Q: What does r2SCAN+SOC give for trigonal Cu₂InCrO₄ (space group P3̄m1)?
A: The orbital moments (spins along c, Cr) is -0.027 μB and the orbital moments (spins along a, Cr) is -0.025 μB.

Q: What does r2SCAN+SOC give for trigonal CdSnVF₆ (space group P3̄1c)?
A: The orbital moments (spins along c, V) is -0.029 μB and the orbital moments (spins along [1 −1 0], V) is -0.029 μB.

Task: estimate the r2SCAN+SOC result for orthorhombic Na₅VCl₈ (space group Cmmm).
Answer: orbital moments (spins along a, V) -0.038 μB and orbital moments (spins along c, V) -0.037 μB

Task: estimate the r2SCAN+SOC result for VWF6 (space group R-3).
Answer: orbital moments (spins along c, V) -0.035 μB, orbital moments (spins along c, W) -0.255 μB, orbital moments (spins along c, F) 0.005 μB, orbital moments (spins along a, V) -0.084 μB, orbital moments (spins along a, W) -0.386 μB and orbital moments (spins along a, F) -0.002 μB

Task: estimate the r2SCAN+SOC result for orthorhombic CoNi₅Pd₁₂ (space group Cmmm).
Answer: orbital moments (spins along c, Co) 0.082 μB

Task: estimate the r2SCAN+SOC result for quaternary Heusler MnCoNiSn (space group F4̄3m).
Answer: orbital moments (spins along a, Mn) 0.013 μB, orbital moments (spins along a, Co) 0.052 μB and orbital moments (spins along a, Ni) 0.033 μB

Task: estimate the r2SCAN+SOC result for orthorhombic HfTiAu₆ (space group Pmm2).
Answer: orbital moments (spins along c, Hf) -0.002 μB and orbital moments (spins along c, Ti) -0.001 μB

Q: What does r2SCAN+SOC give for rhombohedral CuInCr₄S₈ (space group R3m)?
A: The orbital moments (spins along c, Cu) is 0.015 μB and the orbital moments (spins along a, Cu) is 0.016 μB.

Q: What does r2SCAN+SOC give for tetragonal Cr₂RhPt₉ (space group P4/mmm)?
A: The orbital moments (spins along c, Cr) is 0.099 μB and the orbital moments (spins along a, Cr) is 0.107 μB.

Task: estimate the r2SCAN+SOC result for tetragonal Mn₄Ni₁₅Pd (space group P4/mmm).
Answer: orbital moments (spins along c, Pd) 0.030 μB and orbital moments (spins along a, Pd) 0.035 μB

Task: estimate the r2SCAN+SOC result for CrS6F2 (space group C2/m).
Answer: orbital moments (spins along [1 0 −0.17], Cr) -0.039 μB

Task: estimate the r2SCAN+SOC result for WMnCoIr (space group Pmmm).
Answer: orbital moments (spins along c, Co) 0.066 μB

Q: What does r2SCAN+SOC give for tetragonal MgMnRu₂ (space group P4/mmm)?
A: The orbital moments (spins along c, Mn) is 0.021 μB.

Q: What does r2SCAN+SOC give for tetragonal Fe₂IrPt (space group P4/mmm)?
A: The orbital moments (spins along c, Fe) is 0.079 μB and the orbital moments (spins along a, Fe) is 0.066 μB.

Q: What does r2SCAN+SOC give for orthorhombic La₂Mg₄FePt (space group Amm2)?
A: The orbital moments (spins along c, Pt) is 0.010 μB, the orbital moments (spins along a, Fe) is 0.052 μB and the orbital moments (spins along a, Pt) is -0.001 μB.

Task: estimate the r2SCAN+SOC result for tetragonal YVMnSi₂ (space group I4̄m2).
Answer: orbital moments (spins along c, V) -0.032 μB and orbital moments (spins along a, V) -0.026 μB